Calculations on LiCuIn2Se4 (I-42m, #121) with GGA-PBEsol yield a unit cell volume of 396.7 Å³ and a number of atoms in the cell of 16. With PET-OMAD-S (machine-learned potential), we obtain for CuAu-ordered InGaSb2 a unit cell volume (4 atoms) of 126.0 Å³. With r²SCAN, we obtain for MoCo2Rh (Ama2, #40) a unit cell volume (Z = 4) of 200.6 Å³. With r2SCAN+rVV10, we obtain for ZrTeS (P63mc, #186) a unit cell volume of 163.4 Å³ and a number of atoms in the cell of 6. With GGA-PBEsol, we obtain for NpPd2Ge2 (I4/mmm, #139) a unit cell volume of 177.1 Å³ and a number of formula units Z of 2. With WC, we obtain for Mn2C (Pnnm, #58) a unit cell volume (Z = 2) of 56.35 Å³ and a volume per atom of 9.391 Å³. Calculations on Na5LiO3 (P2/c, #13) with GGA-PBE yield a unit cell volume (Z = 2) of 254.2 Å³ and a volume per atom of 14.12 Å³. Calculations on In3Bi6SbAs2 (C2/m, #12) with PET-MAD-S 1.6 (machine-learned potential) yield a unit cell volume of 715.5 Å³ and a number of formula units Z of 2. Calculations on MnPdTe2 (P-3m1, #164) with r²SCAN yield a unit cell volume of 90.40 Å³, a number of atoms in the cell of 4 and a volume per atom of 22.60 Å³. With GGA-PBEsol, we obtain for Ta5Cr (C2/m, #12) a unit cell volume (Z = 2) of 199.6 Å³. Calculations on bismuth sulfobromide (P21/m, #11) with r2SCAN+D3(BJ) yield a unit cell volume of 182.6 Å³ and a number of atoms in the cell of 6. With SevenNet-l3i5 (machine-learned potential), we obtain for MgSiN2 (P3m1) a unit cell volume (Z = 1) of 44.85 Å³ and a volume per atom of 11.21 Å³. Calculations on strontium peroxide (Pna21, #33) with HSE yield a unit cell volume (12 atoms) of 178.3 Å³. With r²SCAN, we obtain for Na2Cu7S8 (R-3m, #166) a unit cell volume (hexagonal axes, Z = 3) of 866.0 Å³ and a volume per atom of 16.98 Å³. Calculations on Cu3Al2GaS6 (C2/m) with r²SCAN yield a unit cell volume of 450.2 Å³ and a number of formula units Z of 2. Calculations on magnesium ferrite (Imma, #74) with B3LYP yield a unit cell volume of 298.2 Å³ and a number of atoms in the cell of 28. With r²SCAN, we obtain for Sr2AgTcO6 (P21/c, #14) a unit cell volume of 275.2 Å³ and a number of formula units Z of 2. With rev-vdW-DF2, we obtain for V4SeTe7 (P3m1, #156) a unit cell volume of 293.5 Å³ and a number of atoms in the cell of 12. With r²SCAN, we obtain for wurtzite-derived Mg2PN3 a unit cell volume of 257.2 Å³ and a number of atoms in the cell of 24. Calculations on Cs2AuPI6 (P4/mmm, #123) with MACE-MPA-0 (machine-learned potential) yield a unit cell volume (10 atoms) of 401.6 Å³ and a volume per atom of 40.16 Å³. With r²SCAN, we obtain for HfZr3O8 (P-1, #2) a unit cell volume (24 atoms) of 281.3 Å³. Calculations on NaGaF4 (Cmcm) with r²SCAN yield a unit cell volume (24 atoms) of 310.3 Å³. Calculations on Na2ZnSe2 (Ibam, #72) with r2SCAN+rVV10 yield a unit cell volume of 462.4 Å³ and a number of formula units Z of 4. With r2SCAN+rVV10, we obtain for Sn2Mo3O8 (R3m, #160) a unit cell volume (hexagonal axes, Z = 3) of 574.9 Å³ and a volume per atom of 14.74 Å³. Calculations on LaYGa2O6 (P4/mmm, #123) with GGA-PBE yield a unit cell volume of 116.4 Å³ and a number of formula units Z of 1. With GGA-PBEsol, we obtain for Li2ThBi2 (P-3m1, #164) a unit cell volume of 138.1 Å³, a number of atoms in the cell of 5 and a volume per atom of 27.62 Å³. With GAM, we obtain for Hf4CoSi (I422, #97) a unit cell volume of 216.0 Å³ and a number of atoms in the cell of 12. With r²SCAN, we obtain for Zr4TiZn (Cmmm, #65) a unit cell volume (Z = 2) of 251.5 Å³. Calculations on SrFe2PAs (I4mm) with r²SCAN yield a unit cell volume of 171.4 Å³ and a number of formula units Z of 2. With r2SCAN+rVV10, we obtain for WTeO5 (Cc, #9) a unit cell volume (Z = 4) of 383.3 Å³. Calculations on Hf3ZrGa2 (Fmm2) with r²SCAN yield a unit cell volume (24 atoms) of 472.6 Å³ and a volume per atom of 19.69 Å³. With r²SCAN, we obtain for Mg3HgO2F4 (C2/m, #12) a unit cell volume (20 atoms) of 290.6 Å³.